Simulation summary

r²SCAN+U run on NiAl2O4 (nickel aluminate) [Cm, No. 8] finished: electron band mass = 20.00 m₀
r2SCAN run on CoMgGe2 [Cmcm, No. 63] finished: unscreened free-electron (Drude) plasma energy = 4.01 eV, lowest principal unscreened plasma frequency = 3.49 eV, lowest plasmon energy = 17.74 eV, total solar absorptance of an opaque surface = 46 %, T_vis of a 10 nm film = 20 %, spectral width of the hyperbolic regime = 0.02 eV
r2SCAN run on AlZr2Hf3 [Cmmm, No. 65] finished: resistivity × MFP, worst axis = 18.8 ×10⁻¹⁶ Ω m²
r2SCAN run on Heusler Zn2AuCu [Fm-3m, No. 225] finished: wavenumber shift per unit pressure of the highest-lying mode = 3.3 cm-1/GPa, Grueneisen coefficient of the highest-lying vibrational mode = 2.70, lowest mode gamma of vibrations at 50 cm-1 or higher = 2.5, bulk modulus = 135 GPa
r²SCAN+rVV10 run on Rb5Cl2F3 [C2/m, No. 12] finished: Rb 4p PDOS per atom integrated over occupied states = 6.0, occupied Rb 4p band centre relative to the VBM = -7.94 eV, Cl 3p PDOS per atom integrated over occupied states = 5.8, occupied Cl 3p band centre relative to the VBM = -0.34 eV, F 2p PDOS per atom integrated over occupied states = 5.9, occupied F 2p band centre relative to the VBM = -0.72 eV
r²SCAN+U shifted to the HSE06 gap run on Ta2FeSr3O9 [C2/m, No. 12] finished: n at 589 nm along the indicatrix axis 40° from the crystallographic c axis = 2.16, refractive index at 589 nm for light polarized at 14° to b = 2.19, index of refraction at 41° to the a-axis for a wavelength of 589 nm = 2.23
r2SCAN run on YbCo4P12 [Im-3] finished: plasma frequency = 2.47 eV, square root of the mean-square Fermi velocity = 2.60 ×10⁵ m/s, ρ·λ = 22.6 ×10⁻¹⁶ Ω m², current spin polarization = 21 %
r²SCAN+U run on MnRb2Cl2F2 [I4/mmm, No. 139] finished: shortest Mn–F distance = 2.23 Å, shortest Mn–Cl distance = 2.50 Å, shortest Rb–F distance = 3.00 Å
r²SCAN+rVV10 run on SnAg2Te2 [C2/c, No. 15] finished: E_hull = 102 meV/atom, E_coh per atom = 3.03 eV atom⁻¹, ρ = 6.86 g cm⁻³, formation energy with SOC = -0.056 eV atom⁻¹
r2SCAN run on Sc5Ti3N8 [R-3m] finished: G-modulus = 189 GPa, modulus of elasticity in tension = 450 GPa
LDA (VWN) run on CaB2C2 [I4/mcm, No. 140] finished: theoretical band gap = 0.41 eV
r2SCAN run on Pt2BiLiO4 [P4/nmm, No. 129] finished: electron DOS effective mass = 0.60 m₀, electron effective density of states (Nc) at room temperature = 1.2e+19 per cm³, energy of the next conduction band above the lowest one = 0.00 eV, hole effective mass mh* = 0.51 m₀, hole DOS effective mass = 0.50 m₀, effective DOS Nv (T = 300 K) = 8.9e+18 per cm³
r²SCAN+rVV10 run on YPSe4 [P-1] finished: G-modulus = 11.5 GPa, modulus of elasticity in tension = 29.2 GPa, Poisson ratio = 0.27, ρ = 4.47 g cm⁻³, bulk modulus B = 18.6 GPa, elastic anisotropy index Aᵁ = 3.2
PBEsol run on ordered Na0.75Li0.25BC [P-6m2, No. 187] finished: atomic volume = 9.1 Å^3/atom
r2SCAN run on Sn4AgPt3Ca2 [P-4m2, No. 115] finished: shortest Pt–Sn distance = 2.60 Å, shortest Ag–Sn distance = 2.71 Å, shortest Ca–Sn distance = 3.45 Å
HSE06 run on ZrSiO4 [I41/amd], Ge migration by the interstitial mechanism, zircon-type, charge 0 finished: E_mig along [0 0 1] = 0.29 eV